Calculated properties

## Sr2InIO6 (space group C2/m)
DFT (r2SCAN) results
cell volume: 285.4 Å³
number of atoms in the cell: 20
volume per atom: 14.27 Å³

## Fe3Pt (space group P2/m)
AM05 results
cell volume V: 49.78 Å³
number of atoms in the cell: 4

## BaAgSn (space group P4/nmm)
DFT (PBEsol) results
cell volume (Z = 2): 181.9 Å³

## Ca3Cr2Si3O12 (space group Ia-3d)
DFT (PBE) results
unit cell volume (160 atoms): 1776 Å³